When Tl2Cu2STe (space group Amm2) is calculated with SCAN, the formation energy is -0.2 eV/atom.
We ran HSE06 on Cu4Si (space group #65) and found that its formation energy is 0.1 eV/atom.
We ran r²SCAN on HfTi2InC (space group P4/mmm) and found that its formation energy is -0.6 eV/atom.
When tungsten(IV) chloride (space group #12) is calculated with MACE-MPA-0 (a learned potential that was trained on PBE), at its own relaxed structure and not DFT's (remark: in space group Immm), the formation energy is -0.8 eV/atom. Measurements on it find a formation enthalpy of -443.1 kJ/mol (298 K).
We ran r²SCAN on CaNb18O45 (space group #12) and found that its formation energy is -2.9 eV/atom.
We ran PET-MAD-S 1.6 (machine-learned potential) on Ti4Ru (space group #87) and found that its formation energy is -0.4 eV/atom.
We ran r²SCAN on LaScCu4 (space group P6/mmm) and found that its formation energy is -0.2 eV/atom.
We ran r²SCAN on LaCoC (space group #14) and found that its formation energy is -0.2 eV/atom.
We ran r²SCAN+rVV10 on Ba4CuGa3 (space group #25) and found that its formation energy is -0.3 eV/atom.
We ran HSE06 on Be2Mg5S4Se3 (space group #160) (remark: doubtful: it includes the strain energy of another functional's geometry) and found that its formation energy is -1.3 eV/atom.
We ran vdW-DF-cx on orthorhombic bismuth trisulfide and found that its formation energy is -0.4 eV/atom. Experimentally, it has a formation enthalpy of -143.1 kJ/mol (bismuthinite).
When Ta3Nb2Mo (space group Cmmm) is calculated with TM, the formation energy is -0.1 eV/atom.
We ran r²SCAN on ScVC2 (space group #194) and found that its formation energy is -0.7 eV/atom.
We ran HSE06 on Fe2Co2Pd4As3P (space group Fmm2) and found that its formation energy is -0.1 eV/atom.
When ordered Rb0.75Na0.25I (space group #65) is calculated with PET-OMat-S (machine-learned potential), the formation energy is -1.5 eV/atom.
We ran r²SCAN on MnFe2SnC (space group #12) and found that its formation energy is 0.1 eV/atom.
We ran PBEsol on ScAsSe (space group #129) and found that its formation energy is -1.3 eV/atom.
When rhombohedral BiAlO3 (space group R3c) is calculated with r²SCAN, the formation energy is -2.3 eV/atom.
We ran SG4 on Al7N3As3Sb (space group #44) (remark: doubtful: it includes the strain energy of another functional's geometry) and found that its formation energy is -0.4 eV/atom.
We ran r²SCAN0 on hexaindium heptasulfide (space group #11) and found that its formation energy is -0.8 eV/atom.
When AgPO2 (space group #6) is calculated with r²SCAN+D3(BJ), the formation energy is -1.2 eV/atom.
When MgZn2HgTe4 (space group #6) is calculated with vdW-DF2 (remark: doubtful: it includes the strain energy of another functional's geometry), the formation energy is -0.4 eV/atom.
We ran r²SCAN+rVV10 on Fr2CuAsS4 (space group P-1) and found that its formation energy is -0.8 eV/atom.
When Ca3Ru4Ga4 (space group #217) is calculated with r²SCAN, the formation energy is -0.4 eV/atom.